TiTa3Nb2 (#65) by r2SCAN -> unit cell volume 214.8 Å³, number of atoms in the cell 12
In2GaAs3 (Immm) by PET-MAD-S 1.6 (machine-learned potential) -> unit cell volume (Z = 2) 259.8 Å³, volume per atom 21.65 Å³
AuCd4 (#87) by r²SCAN+SOC -> unit cell volume 199.6 Å³, number of formula units Z 2
Ag2HgGeTe4 (#121) by BEEF-vdW -> unit cell volume (16 atoms) 551.0 Å³
LiCaZnF6 (#149) by vdW-DF-cx -> unit cell volume (Z = 1) 111.9 Å³
Pd2Pt (P-1) by SevenNet-l3i5 (machine-learned potential) -> unit cell volume 92.90 Å³, number of atoms in the cell 6
CaNi2Si (P63/mmc) by PET-OMat-S (machine-learned potential) -> unit cell volume 134.8 Å³, number of atoms in the cell 8
CrPaTcO6 (P312) by r²SCAN+U -> unit cell volume (9 atoms) 108.3 Å³